DFT results

| Formula | Space group | Method | Result |
|---|---|---|---|
| Cu3In | Pm-3m | LDA | conventional cell volume (Z = 1) 52.12 Å³; volume per atom 13.03 Å³ |
| ordered Rb0.5Na0.5CdCl3 | C2/c | r2SCAN+rVV10 | unit cell volume 1223 Å³; number of atoms in the cell 40; volume per atom 30.58 Å³ |
| BaCaSb4O12 | P-31m | MACE-MPA-0+D3(BJ) (machine-learned potential) | cell volume 265.5 Å³; number of formula units Z 1; volume per atom 14.75 Å³ |
| hR3-CaSi2 | - | PBE | unit cell volume (hexagonal axes, Z = 3) 203.4 Å³ |
| SrSn3O4 | P-62c | r2SCAN+D3(BJ)-ATM | cell volume V 285.7 Å³; number of atoms in the cell 16; volume per atom 17.86 Å³ |
| Ti2SnAsTe2 | P-4m2 | HSE06+D3(BJ) | conventional cell volume 117.6 Å³; number of atoms in the cell 6; volume per atom 19.60 Å³ |
| A15 Cr3Si | - | revTPSS | cell volume V 88.66 Å³; number of atoms in the cell 8; volume per atom 11.08 Å³ |
| NaVN2 | I-42d | r²SCAN | unit cell volume (16 atoms) 215.0 Å³ |